HISS gives tetragonal BeHg<sub>3</sub>S<sub>4</sub> (I-42m, tetragonal) an elastic stiffness constant C<sub>13</sub> of 62.50 GPa, an elastic stiffness constant C<sub>33</sub> of 95.24 GPa, an elastic stiffness constant C<sub>44</sub> of 36.50 GPa, a Poisson's ratio from the Hill-averaged bulk and shear moduli of 0.335, a polycrystalline P-wave velocity of 3.979 km s⁻¹ and a S-wave velocity of the polycrystalline material of 1.982 km s⁻¹.
PET-OMat-S (machine-learned potential) gives NiIn2SnBi (P3m1) a cell volume per atom of 25.5 Å³ per atom.